CaRu2PN (Cmcm); r²SCAN; reflectance at a wavelength of 450 nm 53 %; reflectance at a wavelength of 550 nm 52 %; reflectance at a wavelength of 633 nm 52 %; reflectance at a wavelength of 650 nm 52 %
Hf2TiRu (P4/mmm); r²SCAN; magnitude of the Ti quadrupole coupling constant 15.9 MHz; frequency of the uppermost Ti NQR line 3.40 MHz; Vzz at the Ru nucleus -4.20 ×10²¹ V/m²; EFG asymmetry (Ru) 0.00; magnitude of the Ru quadrupole coupling constant 46.7 MHz; frequency of the uppermost Ru NQR line 14.0 MHz